Within DFT (PBEsol), CoPt₄Cu₇ [P2/m] is found to have a unit cell volume (Z = 1) of 151.9 Å³.
Within DFT (LDA), In₂GaAl₂N₅ [Cm] is found to have a unit cell volume of 244.3 Å³ and a number of atoms in the cell of 20.
Within DFT (r2SCAN), Ba₂ScInO₅ [Ima2] is found to have a cell volume V (Z = 4) of 604.1 Å³ and a volume per atom of 16.78 Å³.
IrSb3 [Im-3] was studied in SCAN, where its unit cell volume equals 796.8 Å³ and its number of atoms in the cell equals 32.
ZnCuSn2P3Sb [P1] was studied in DFT (PBEsol), where its volume of the conventional unit cell equals 186.3 Å³, its number of formula units Z equals 1 and its volume per atom equals 23.29 Å³.
Within r²SCAN+rVV10, Sc₂OsZn [P4/mmm] is found to have a unit-cell volume of 69.48 Å³, a number of atoms in the cell of 4 and a volume per atom of 17.37 Å³.
Within AM05, NbCoNi₂Al₂ [Amm2] is found to have a cell volume (Z = 2) of 150.6 Å³.
Tl2SeO4 [Pnma] was studied in r²SCAN+D3 (remark: D3 may have made this false), where its volume of the unit cell (Z = 4) equals 520.0 Å³.